Computed values

Crystal  Space group  Functional  Reflectance at 450 nm [%]  Reflectance at 550 nm [%]  Reflectance at 633 nm [%]  Reflectance at 650 nm [%]
Ba3Rh3Sn intermetallic  Cmcm  r2SCAN  48  50  49  50
zirconium rhodium germanide Zr6RhGe2  P-62m  r2SCAN  51  55  53  55
calcium lanthanum silicide Ca2LaSi4  Immm  r2SCAN  41  33  37  39
calcium palladium boride CaPd5B2  Immm  r2SCAN  54  59  62  62
Ba4NiZn3 intermetallic  Pmm2  r2SCAN  51  57  59  59
barium indium titanium oxide Ba2InTiO6  Fm-3m  r2SCAN  11  9  6  6
Sr2Pd6SiB  R-3m  r2SCAN  47  54  48  46
TaNiRuZn  F-43m  r2SCAN  51  51  54  53
scandium ruthenium rhodium germanide ScRuRhGe  F-43m  r2SCAN  42  51  53  52
La2Au3Al6 intermetallic  P-62m  r2SCAN  50  51  48  47
hafnium niobium silicide HfNbSi  P4/nmm  r2SCAN  54  49  53  54
Y3Mg3IrPdCu  P-6  r2SCAN  54  58  59  60
NbS3  P21/m  r2SCAN+rVV10  27  38  41  42
barium antimonide Ba2Sb  I4/mmm  r2SCAN+rVV10  36  36  33  32
Er4YAl15 intermetallic  R-3m  r2SCAN  61  61  62  62
strontium lanthanum arsenide SrLa4As5  Immm  r2SCAN+rVV10  26  28  27  28
Nb3Te2  P21/m  r2SCAN  47  49  50  50
Ti2Nb5Mo4  C2/m  r2SCAN  57  59  62  62
Sc4MgZnGa2  R-3m  r2SCAN  55  54  56  56
Ca2Pd3Al4Si  P-4m2  r2SCAN  57  62  65  66
La3CSe2  C2/c  r2SCAN+rVV10  24  27  27  27
aluminum titanium nitride AlTi3N2  P6_3/mmc  r2SCAN  57  56  59  59
rubidium sodium zinc fluoride Rb2NaZnF6  Fm-3m  r2SCAN  23  8  4  4
Y3RhGa3Sn2 intermetallic  P-62m  r2SCAN  50  54  52  51
Rh4PdIn5 intermetallic  P4/mmm  r2SCAN  42  45  49  50
Ti4CuZn3 intermetallic  P4/mmm  r2SCAN  52  48  50  50
barium zinc germanide BaZnGe  P6_3/mmc  r2SCAN  35  35  48  49
PuRhHg intermetallic  Cmcm  r2SCAN  49  56  56  56
platinum cobaltate  R-3m  r2SCAN+U  45  37  41  43
SrMg2Sn2 intermetallic  P2_1/m  r2SCAN  57  51  46  46
Ca8Pd2Au3  Cmmm  r2SCAN  55  65  73  73
ScGa2 intermetallic  P6/mmm  r2SCAN  57  54  54  54